First-principles data

Crystal; Space group; System; Theory; Remark; Result
Rb3MgH5; I4/mcm; -; r2SCAN; -; E_form -0.30 eV atom⁻¹
rhombohedral LaMg3Bi3; R-3; -; r2SCAN+rVV10 shifted to the HSE06 gap; -; "ordinary refractive index at 589 nm 4.70; c-axis refractive index at 589 nm 4.09"
TaNi2 on Ge(001); -; -; r2SCAN with HSE06 band edges; this method failed its lab check; "φBn 0.56 eV; φBp 0.09 eV"
orthorhombic Ca3Zn2Al9; Immm; -; r2SCAN; metallic, and in good metals electrons carry most of the heat; "B/G ratio 1.47; longitudinal sound velocity 6.31 km s⁻¹; shear wave velocity 3.77 km s⁻¹; average elastic wave velocity vm 4.17 km s⁻¹; Debye characteristic temperature 459 K; amorphous limit of the lattice thermal conductivity 1.1 W m-1 K-1"
Rb6Au4BrCl; I4/mmm; -; r2SCAN; -; static εr 8.1
rhombohedral KB2SbO6; R-3; -; LDA; -; "average ε∞ 2.921; directionally averaged long-wavelength refractive index 1.709; birefringence (ne − no) -0.211"
orthorhombic K2Li14Pb3O14; Immm; temperature: 300 K; r2SCAN; -; "heat-carrier mean free path (median) 29 nm; median velocity of the phonons responsible for heat conduction 2.7 km s⁻¹; median lifetime of heat-carrying phonons 9.1 ps"
TiAg3Au6; P21/m; -; r2SCAN; -; "partial DOS of Ti 3d states at EF per eV and Ti atom 1.26; partial DOS of Ag 4d states at EF per eV and Ag atom 0.034; partial DOS of Au 5d states at EF per eV and Au atom 0.085"
cubic TaW7; Im-3m; -; r2SCAN; -; "shear modulus G 149 GPa; elastic modulus (E) 385 GPa"
PtSe; R3m; +1% biaxial strain in the (0001) plane; MS-B86bl; -; density of states within about 0.2 eV of the Fermi energy 0.474 states/eV per atom
trigonal PbGe2O6(10-11) slab; P-31m; -; r2SCAN; -; surface ionization potential 7.64 eV
C14 Laves phase Mg2Eu(10-10) slab; -; t_film = 10.8 Å; PBEsol; -; E_surf 0.71 J m⁻²
Mg4Rh2Ag3; P-3m1; -; r2SCAN; -; DOS at the Fermi level 0.30 per eV per atom
tetragonal AgCu2Al; P4/mmm; -; BLYP; -; E_form -0.05 eV atom⁻¹
CaSc2Ga6; Immm; -; r2SCAN; -; "ε1 at 633 nm 16; optical dielectric constant (imaginary part, 633 nm) 28"
NpAu2Si2; I4/mmm; -; r2SCAN; -; DOS at the Fermi level 0.26 per eV per atom